DFT results

Sm₃Tb₅N₈ (R3̄m) was studied in r²SCAN shifted to the HSE06 gap (remark: 4f levels left out), where its calculated optical absorption onset relative to Eg equals 0.19 eV, its threshold energy for direct absorption of 10 per micrometer equals 1.06 eV, its absorption coefficient at 589 nm from direct transitions equals 23 per μm and its ideal solar cell efficiency for a 0.5 μm thick absorber with direct absorption only equals 21.4 %.
La substituting for Sc in 2H-ScCuO2 (P63/mmc) (1 in 8) was studied in MS-PBEl (remark: doubtful: it includes the strain energy of another functional's geometry), where its energy of substitution equals 1.34 eV.
C₇H₂₀ClO₂PSi₂ (P1̄) was studied in r²SCAN+rVV10, where its 3p orbital population per P atom (occupied states) equals 1.4, its normalized first moment of the occupied P 3p projected density of states about the VBM equals -4.99 eV, its 2p orbital population per O atom (occupied states) equals 5.0, its normalized first moment of the occupied O 2p projected density of states about the VBM equals -2.82 eV, its 3p orbital population per Cl atom (occupied states) equals 5.3 and its normalized first moment of the occupied Cl 3p projected density of states about the VBM equals -1.89 eV.
Fr3Mn2Cl8 (C2/m) was studied in r²SCAN+U+rVV10, where its nearest-neighbour Mn–Cl distance equals 2.29 Å and its nearest-neighbour Fr–Cl distance equals 3.48 Å.